Simulation summary

Calculations on Mn3Zn2 in I4/mmm with DFT (r2SCAN) yield a unit cell volume of 143.0 Å³ and a number of atoms in the cell of 10.
With DFT (r2SCAN), we obtain for Ti2Co4TlIn in R-3m a unit cell volume (hexagonal axes) of 342.2 Å³, a number of atoms in the cell of 24 and a volume per atom of 14.26 Å³.
With r2SCAN+rVV10, we obtain for Ca2MgWO6 in P21/c a unit cell volume of 229.0 Å³ and a number of formula units Z of 2.
Calculations on orthorhombic ordered AlP0.5As0.5 in Pmn21 with PBE+D3(BJ) yield a unit cell volume of 172.1 Å³, a number of atoms in the cell of 8 and a volume per atom of 21.51 Å³.